Simulation summary

Hf$_2$InSc$_4$Tl (P4/mmm, No. 123), 1 + 1 superlattice; r2SCAN meta-GGA; density of states within about 0.4 eV of the Fermi level: 0.931 states/eV per atom
Nb$_2$VW$_9$ (Immm, No. 71); r2SCAN meta-GGA (remark: doubtful: the average over energy may be far from the value at the Fermi level itself, and can even change the other way); density of states within about 0.4 eV of the Fermi level: 0.415 states/eV per atom
CuMn$_2$Pd$_3$ (P4/mmm, No. 123); HSE06 hybrid DFT (remark: doubtful: it relaxed to a cell whose proportions differ from the given one's by over 8%); density of states within about 0.4 eV of the Fermi level: 0.216 states/eV per atom; largest spin moment on one atom: 4.499 μB
Ge$_4$Pt$_3$RuSr$_2$ (P$\bar{4}$m2, No. 115), neutral antisite Sr on the Pt sublattice (SrPt) (5-fold site), 30-atom cell; HSE12; density of states within about 0.4 eV of the Fermi level: 0.267 states/eV per atom
C15 TiCo2 (Fd-3m), Re substituting for Ti, 12.5% Re; HSE06 hybrid DFT; density of states within about 0.4 eV of the Fermi level: 0.420 states/eV per atom; spin polarisation near the Fermi level: 6.51 %; net spin moment of the cell: 20.16 μB; largest spin moment on one atom: 1.816 μB
MoNb2WSe8 (Pmm2); OFR2; density of states within about 0.4 eV of the Fermi level: 0.517 states/eV per atom